DFT results

With r2SCAN+rVV10, we obtain for Pnna BiNbO4(010) on F-43m AlP(110) a work of separation of 0.90 J/m², a shortest distance across of 1.77 Å and an interface dipole of -2.08 eV. Calculations on Ca2MgGa7 (P-4m2) with r2SCAN meta-GGA yield a unscreened plasma energy of free electrons of 4.59 eV, a least unscreened plasma energy over polarisations of 2.31 eV, a lowest plasmon of 13.27 eV, a sunlight absorbed by an opaque piece of 40 %, a daylight through a 10 nm film of 13 % and a width of hyperbolic range of 0.00 eV. Calculations on LiCd2InSe4 (Cm) with HSE06 hybrid DFT yield a calculated band gap of 1.67 eV. With HSE06 hybrid DFT, we obtain for cubic Rb2CdVCl6 (Fm-3m) a calculated band gap of 2.94 eV. Calculations on Ni(111)/diamond-structured C(110) with r2SCAN+rVV10 with HSE06 band edges yield an electron barrier of 4.11 eV. Experimentally, Ni on C (diamond) has a Schottky barrier for electrons of 4.3 eV (film, (111) face, P-doped, oxygen-terminated surface, approximate, same for other metals). Calculations on orthorhombic Zr6S (F222) (wavelength: 633, thickness: 10) with r2SCAN meta-GGA yield a yellowness b* of 1, a chroma C* of 2, a share of sunlight that a flat surface absorbs of 39 %, a transmittance of daylight through a film 10 nm thick of 21 %, a width of the hyperbolic range of photon energy of 0.00 eV and a contrast of the reflectance between polarisations at 633 nm of 2 points. Calculations on triclinic RbTlFeCl4 (P-1) with r2SCAN+U+rVV10 yield an energy above hull of 51 meV/atom, a density of 3.97 g/cm³ and a formation energy with spin-orbit coupling of -1.454 eV/atom. With r2SCAN meta-GGA, we obtain for trigonal SrCa2O3 (P-3m1) a formation energy of -3.12 eV per atom.